DFT results

compound; symmetry; system; method; calculated band-gap energy [eV]; observed
CsCe2Br6; P-31m; -; r²SCAN+U; 0.10; -
ordered Sn0.5Si0.5Sb0.25P0.25As0.5; C2; -; r2SCAN; 0.00; -
ordered Rb1.5Li1.5As; R-3m; -; HSE06; 1.52; -
W2VSi2Ge; Cmmm; -; AM05; 0.00; -
Bi3AlSe6; Cmc21; -; HSE06; 1.48; -
LiZr2Ge2; P4/mbm; -; r2SCAN; 0.00; -
Cs2UO2(NO3)4; P21/c; -; r²SCAN+rVV10; 2.21; -
CaFeIrGe2; I-4m2; -; HSE06; 0.00; -
ZrAgGa; P-6m2; -; LDA+SOC; 0.00; -
Al2CS; R-3m; -; HSE06; 2.30; -
delafossite AgInO2; R-3m; on the r2SCAN structure; mBJ; 1.33; band gap 1.92 eV (α, delafossite)
Li2CeSbSe4; I-4m2; -; HSE06; 0.14; -